First-principles data

With HSE06 with spin–orbit coupling, we obtain for n-type carriers in Mg1 N4 Ta2 in Cmcm a Seebeck coefficient at 300 K and a carrier concentration of 1e+18 cm⁻³ of -476 μV/K, a Seebeck coefficient at 300 K and a carrier concentration of 1e+19 cm⁻³ of -280 μV/K, a Seebeck coefficient at 300 K and a carrier concentration of 1e+20 cm⁻³ of -107 μV/K and a Seebeck coefficient at 300 K and a carrier concentration of 1e+21 cm⁻³ of -30 μV/K.

With r²SCAN with spin–orbit coupling, we obtain for hexagonal perovskite Ba5Ta4O15 a spin splitting of the valence band of 0.00 meV, a k-linear spin-splitting coefficient of the valence band of 0.00 eV Å, a conduction-band split-off energy of 0.34 eV, a conduction-band spin splitting of 0.00 meV and a coefficient α of the linear-in-k spin splitting in the conduction band of 0.00 eV Å.